First-principles data

According to r²SCAN, Pd5Mg4Ca (P4/mmm) has a permittivity at 633 nm (ε1) of -11 and a permittivity at 633 nm (ε2) of 10.

According to r²SCAN, InPd4Ca2Ge3 (P-4m2) has a permittivity at 633 nm (ε1) of -13 and a permittivity at 633 nm (ε2) of 13.

According to r²SCAN, CuRhBaSb2 (P4/nmm) has a permittivity at 633 nm (ε1) of -2.3 and a permittivity at 633 nm (ε2) of 11.

According to r2SCAN+rVV10, SnSbTe4 (C2/m) has a permittivity at 633 nm (ε1) of -3.5 and a permittivity at 633 nm (ε2) of 14.

At the r²SCAN level, Au5Pd6Y (Cmmm) shows a permittivity at 633 nm (ε1) of -1.8 and a permittivity at 633 nm (ε2) of 21.

At the r2SCAN+rVV10 level, PdSr2Si (R3m) shows a permittivity at 633 nm (ε1) of -6.3 and a permittivity at 633 nm (ε2) of 5.8.

According to r²SCAN, Al2Cu4ZrCa (P-6m2) has a permittivity at 633 nm (ε1) of 3.4 and a permittivity at 633 nm (ε2) of 18.

According to r²SCAN, Pa2CoC2 (I4/mmm) has a permittivity at 633 nm (ε1) of 10 and a permittivity at 633 nm (ε2) of 18.

At the r²SCAN level, CaZrFe4Si4 (P4/mmm) shows a permittivity at 633 nm (ε1) of -0.22 and a permittivity at 633 nm (ε2) of 16.

At the r²SCAN level, Al4Pt2La3 (C2/m) shows a permittivity at 633 nm (ε1) of -3.5 and a permittivity at 633 nm (ε2) of 16.

According to r²SCAN, PtCo3Sc2 (P6_3/mmc) has a permittivity at 633 nm (ε1) of -3.2 and a permittivity at 633 nm (ε2) of 25.

At the r²SCAN level, RuYBN (P4/nmm) shows a permittivity at 633 nm (ε1) of 0.53 and a permittivity at 633 nm (ε2) of 9.1.

At the r²SCAN level, Ir2GeSi (Pmn2_1) shows a permittivity at 633 nm (ε1) of 9.4 and a permittivity at 633 nm (ε2) of 9.2.

At the r²SCAN level, Ge2SbO6 (C2/c) shows a permittivity at 633 nm (ε1) of 3.0 and a permittivity at 633 nm (ε2) of 0.05.

According to r²SCAN, In4Pd5Mg (P4/mmm) has a permittivity at 633 nm (ε1) of -4.9 and a permittivity at 633 nm (ε2) of 4.1.

At the r²SCAN level, Pt4Pd4Co (I4/mmm) shows a permittivity at 633 nm (ε1) of -16 and a permittivity at 633 nm (ε2) of 24.